{"formula": "TaNi6In", "sg": "P4/mmm, #123", "xc": "HSE06", "unit cell volume [Å³]": 97.99, "number of formula units Z": 1}
{"formula": "In3I2Cl", "sg": "Cmcm, #63", "xc": "r²SCAN+rVV10", "unit cell volume (Z = 4) [Å³]": 799.4}
{"formula": "Ba2CrNbO6", "sg": "Fm-3m, #225", "xc": "HISS", "remark": "not the ground state", "cell volume [Å³]": 513.8, "number of atoms in the cell": 40}
{"formula": "NiAu3", "sg": "P4/mmm, #123", "xc": "HSE06", "conventional cell volume (4 atoms) [Å³]": 62.93}
{"formula": "Zn5S3SeTe", "sg": "Imm2, #44", "xc": "PBEsol", "unit cell volume [Å³]": 429.2, "number of formula units Z": 2}
{"formula": "CaYNiSi2", "sg": "C2/m, #12", "xc": "r2SCAN", "unit-cell volume (20 atoms) [Å³]": 385.0}
{"formula": "MgZn3TeSe3", "sg": "Pm, #6", "xc": "HSE06", "cell volume V [Å³]": 203.3, "number of atoms in the cell": 8}
{"formula": "HfZr3F8", "sg": "R3m, #160", "xc": "HSE06+D3", "unit cell volume (hexagonal axes) [Å³]": 499.7, "number of formula units Z": 3, "volume per atom [Å³]": 13.88}